First-principles data

crystal	symmetry	method	result
C5H8NO8PSr2	P-1	r2SCAN+rVV10	monolayer thickness between outermost atomic centers 10.43 Å; interlayer spacing in the crystal 10.92 Å; shortest interlayer contact distance d_min 1.80 Å
gallium(II) selenide	R3m, rhombohedral	r2SCAN+rVV10	monolayer thickness between outermost atomic centers 4.75 Å; lattice strain on going from bulk to free-standing monolayer 0.0 %; interlayer spacing in the crystal 8.03 Å; shortest interlayer contact distance d_min 3.94 Å
RbH2SeI	Pmma, orthorhombic	r2SCAN+rVV10	monolayer thickness between outermost atomic centers 7.28 Å; interlayer spacing in the crystal 5.87 Å; shortest interlayer contact distance d_min 2.74 Å
ZrMnTe4	P2/m, monoclinic	r2SCAN+rVV10	monolayer thickness between outermost atomic centers 3.53 Å; interlayer spacing in the crystal 6.51 Å; shortest interlayer contact distance d_min 3.86 Å
Nb2NiSe5	Cmcm	r2SCAN+rVV10	monolayer thickness between outermost atomic centers 4.26 Å; lattice strain on going from bulk to free-standing monolayer 0.0 %; interlayer spacing in the crystal 6.45 Å; shortest interlayer contact distance d_min 3.72 Å
CuC4N2H4Cl2	C2/m	r2SCAN+rVV10	monolayer thickness between outermost atomic centers 4.03 Å; interlayer spacing in the crystal 5.88 Å; shortest interlayer contact distance d_min 2.26 Å